Computed values

- Pt3In2 (P63/mmc), (0001) surface: DFT-r2SCAN (remark: on (0001), S next to In, H to Pt) barrier to splitting adsorbed H2S in r2SCAN 0.35 eV, barrier to splitting gaseous H2S in r2SCAN 0.06 eV, energy of H2S's fragments side by side in r2SCAN -0.45 eV, transition-state energy for splitting H2S in r2SCAN 0.056 eV